At the r2SCAN meta-GGA level, RbCrSe2 [R3m] shows an average on-site force constant of Rb of 39 N/m, an average on-site force constant of Cr of 144 N/m and an average on-site force constant of Se of 105 N/m.

At the r2SCAN meta-GGA level, RbGaCr2O8 [C2/m] shows an average on-site force constant of Rb of 31 N/m, an average on-site force constant of Ga of 247 N/m, an average on-site force constant of Cr of 1011 N/m and an average on-site force constant of O of 281 N/m.